When Fm-3m LiCl(100) on F-43m BN(110), fit 2 is calculated with r2SCAN+rVV10, the work of separation (WoS) is 0.489 J m⁻², the minimum atom–atom distance between film and substrate is 2.22 angstrom and the interface dipole potential is -0.657 eV.

When KRaTaS$_4$ in P2$_1$/m is calculated with r2SCAN+rVV10, the V$_{zz}$ at the Ta nucleus is -9.91 ×10²¹ V/m², the Ta-site field-gradient asymmetry parameter is 0.09, the magnitude of the Ta quadrupole coupling constant is 760 MHz and the highest ν$_{NQR}$(Ta) is 163 MHz.

When Ba$_2$SiS$_4$ in Pnma is calculated with r2SCAN and r2SCAN+rVV10, the ε$_∞$ is 4.77, the phonon contribution to the static permittivity is 9.97, the n is 2.18, the refractive index anisotropy (Δn) is 0.057, the reflectivity below the band gap is 0.138 and the electronic part of the polarisability (α$_{el}$) is 24.1 Å³ per formula unit.

When holes in KMgCl3 in P4/mbm is calculated with HSE06 with spin–orbit coupling, the maximum power factor per unit relaxation time (PF/τ) at 300 K is 17 ×10¹⁰ W/(m K² s), the maximum power factor per unit relaxation time (PF/τ) at 600 K is 36 ×10¹⁰ W/(m K² s) and the maximum power factor per unit relaxation time (PF/τ) at 900 K is 48 ×10¹⁰ W/(m K² s).

When Cu$_2$ZnSiTeSe$_3$ in Cm is calculated with r2SCAN meta-GGA, the effective hole mass parallel to b is 0.24 m₀, the effective hole mass along a direction tilted 6° from the normal to the a–b plane is 0.76 m₀ and the hole effective mass m$_h$* at 6° from [100] is 4.9 m₀.

We ran r2SCAN+rVV10 with HSE06 band edges on Fm-3m NbN(100) on F-43m Li2AgSb(100) (remark: this method failed a lab check: a barrier's change between two metals on one substrate) and found that its E$_c$ − E$_F$ at the interface is 0.744 eV and its E$_F$ − E$_v$ at the interface is -0.0792 eV.

We ran r2SCAN+rVV10 on Br₆K₂Na₃Rb in #12 and found that its atomic volume is 30.8 A^3/atom.

When LuNi2Si2 in I4/mmm (+1% uniaxial strain along [100]) is calculated with HSE06 hybrid DFT, the atomic volume is 14.4 A^3/atom.

We ran r2SCAN+rVV10 on AgCd2GaTe4 in I-42m and found that its modulus of rigidity (G) is 15 GPa and its Young's modulus of elasticity is 41 GPa.

We ran r2SCAN meta-GGA on PbPdP2O7 in Pnma and found that its E(VB) − E(VB−1) is 0.00 eV.

When Ir2ZnGe in P4/mmm is calculated with r2SCAN meta-GGA, the volume-normalized absorption cross section of a small nanosphere in water (400–700 nm) is 14 μm²/μm³ and the volume-normalized absorption cross section of a small nanosphere in water (700–1350 nm) is 5.8 μm²/μm³.

When CaCdO$_2$ in R$\bar{3}$m is calculated with SevenNet-l3i5 (machine-learned potential), the E$_{form}$ is -2.01 eV per atom.

We ran GGA-PBEsol on FeCuSi in Cmcm (at 4 GPa) and found that its largest Fe–ligand distance in the first coordination shell is 2.578 angstrom and its volume change is -2.032 %.

We ran r2SCAN meta-GGA on CoAlGe in Pnma and found that its net spin moment is 0.00 Bohr magnetons per atom.

When orthorhombic perovskite SrRuO$_3$(010) grown on orthorhombic Y$_3$Ge$_5$(011) is calculated with r2SCAN+rVV10, the work of separation (WoS) is 4.25 J m⁻², the minimum atom–atom distance between film and substrate is 2.13 angstrom and the Φ(SrRuO$_3$) − Φ(Y$_3$Ge$_5$) is 1.92 eV.

When RbSr$_{10}$SnSb$_9$ in Iba2 is calculated with r2SCANh, the computed band gap is 1.24 eV.